{"formula": "tetragonal Sn2ZnMgAs4", "sg": "No. 82", "case": "Zn-on-Mg antisite, at the chemical potential limit most favorable to the defect", "xc": "r2SCAN+rVV10 with HSE06 band edges", "formation energy (E_F = E_g/2) [eV]": 0.00}
{"formula": "Pr3PtI3", "sg": "I4132", "xc": "HSE", "remark": "4f levels left out", "theoretical E_g [eV]": 0.00}
{"formula": "Ba2Ru7O18", "sg": "P-1", "case": "(010) surface, ending in RuO2 over O and, on the other side, ending in O over RuO and O", "xc": "r²SCAN", "avg. surface energy γ_s [J/m^2]": 1.06, "average tensile surface stress (τ_11 + τ_22)/2 [N/m]": 0.2}
{"formula": "triclinic PuAgH2Cl8", "sg": "No. 2", "xc": "r2SCAN+rVV10", "electron effective mass m_n* (density of states) [mₑ]": 6.4, "effective conduction band density of states (300 K) [cm^-3]": 4.1e+20, "spacing of the two lowest conduction bands in the spin channel of the CBM [eV]": 0.56, "energy of the opposite-spin conduction band minimum above the CBM [eV]": 1.79, "hole effective mass [mₑ]": 4.9, "hole DOS mass m_dh [mₑ]": 8.8}
{"formula": "orthorhombic Sn2LaTe4", "sg": "No. 63", "xc": "r2SCAN+rVV10", "(ρλ)_max (worst transport axis) [×10⁻¹⁶ Ω m²]": 50.9}
{"formula": "rhombohedral Zn3Pd3Si", "sg": "No. 166", "xc": "r²SCAN", "rigidity modulus [GPa]": 36.3, "Young's modulus E [GPa]": 100, "Poisson ratio": 0.38, "calculated density [g cm⁻³]": 8.51, "bulk modulus (K) [GPa]": 142, "elastic anisotropy index Aᵁ": 6.6}
{"formula": "monoclinic Ga3Pr5", "sg": "No. 8", "xc": "r²SCAN", "calculated density [g cm⁻³]": 6.52, "energy relative to the most stable decomposition products [meV/atom]": 26, "electronic density of states at the Fermi level N(E_F) [per eV per atom]": 0.71}
{"formula": "hexagonal Sn6V6Tm", "sg": "No. 191", "xc": "r²SCAN", "Tm 5d PDOS per atom integrated over occupied states": 2.4, "barycentre of the filled part of the Tm 5d band referenced to the Fermi energy [eV]": -2.38, "V 3d PDOS per atom integrated over occupied states": 4.0, "barycentre of the filled part of the V 3d band referenced to the Fermi energy [eV]": -1.43, "Sn 5s PDOS per atom integrated over occupied states": 1.4, "barycentre of the filled part of the Sn 5s band referenced to the Fermi energy [eV]": -7.70}
{"formula": "(100)-oriented orthorhombic Rh3GeBi2 surface", "sg": "No. 36", "case": "5.8 Å thin film", "xc": "rev-vdW-DF2", "remark": "doubtful: it includes the strain energy of another functional's geometry", "surface energy σ [J/m^2]": 0.82}
{"formula": "triclinic CrLu7Gd8O24", "sg": "No. 2", "xc": "HSE", "theoretical E_g [eV]": 4.96}
{"formula": "triclinic C12H11Br2NO4", "sg": "No. 2", "xc": "r2SCAN+rVV10", "shortest C–H bond length [Å]": 1.08, "shortest C–O bond length [Å]": 1.21, "shortest C–C bond length [Å]": 1.38, "shortest C–N bond length [Å]": 1.40, "shortest C–Br bond length [Å]": 1.89}
{"formula": "Sc2Ru3Ga2", "sg": "C2/m", "xc": "r²SCAN", "Ga 4p PDOS per atom integrated over occupied states": 2.2, "barycentre of the filled part of the Ga 4p band referenced to the Fermi energy [eV]": -3.54}
{"formula": "rhombohedral PtCuSr2O6", "sg": "No. 148", "xc": "r²SCAN", "shortest Pt–O bond length [Å]": 1.98, "shortest Cu–O bond length [Å]": 2.01, "shortest Sr–O bond length [Å]": 2.48}
{"formula": "cubic GaIn7P8", "sg": "No. 216", "xc": "r²SCAN", "hole polaron binding energy (Fröhlich model) [meV]": 13, "electron Fröhlich polaron binding energy [meV]": 5}
{"formula": "(100)-oriented tetragonal MnCs3F7 surface", "sg": "No. 127", "case": "Cs termination above F, from the bulk band edges", "xc": "r2SCAN+U", "E_vac − E_CBM [eV]": 3.46}
{"formula": "tetragonal Ga6MoHf", "sg": "No. 123", "xc": "r²SCAN", "remark": "elastically unstable", "calculated density [g cm⁻³]": 9.10}
{"formula": "(100)-oriented orthorhombic NiCrP surface", "sg": "No. 62", "case": "Cr termination above Ni", "xc": "r²SCAN", "mean tensile surface stress (τ_11 + τ_22)/2 [N/m]": -0.2}
{"formula": "zircon-type CrEuO4", "xc": "HSE", "electronic dielectric constant": 5.88, "optical index n": 2.42, "refractive index anisotropy (Δn)": 0.699, "sub-gap reflectivity R": 0.173, "electronic polarizability α_e [Å³ per formula unit]": 12.6}
{"formula": "orthorhombic AuY", "sg": "No. 63", "case": "with the lattice vectors of YPd", "xc": "r²SCAN", "lowest optical phonon frequency at Γ (imaginary shown as negative) [1/cm]": 76.56}
{"formula": "trigonal WNbS3Se", "sg": "No. 156", "xc": "rVV10", "compression modulus [GPa]": 54}
{"formula": "monoclinic Sn3TiS6Se2", "sg": "No. 5", "xc": "r²SCAN", "cell volume per atom [A^3/atom]": 23.8}
{"formula": "(11-2)-oriented monoclinic PrSO4Cl surface", "sg": "No. 14", "case": "O termination above O, from the bulk band edges", "xc": "r²SCAN", "remark": "4f levels left out", "valence band maximum below the vacuum level [eV]": 8.23}
{"formula": "NaInS2", "sg": "R-3m", "xc": "r2SCAN+rVV10", "rigidity modulus [GPa]": 35, "Young's modulus E [GPa]": 86}
{"formula": "hexagonal Ba2NO6H3", "sg": "No. 189", "xc": "r²SCAN", "electron effective mass m_n* (density of states) [mₑ]": 4.6, "effective conduction band density of states (300 K) [cm^-3]": 2.5e+20, "energy separation between the two lowest conduction bands [eV]": 3.45, "hole effective mass [mₑ]": 1.8, "hole DOS mass m_dh [mₑ]": 1.8, "valence band effective density of states N_v at room temperature [cm^-3]": 6e+19}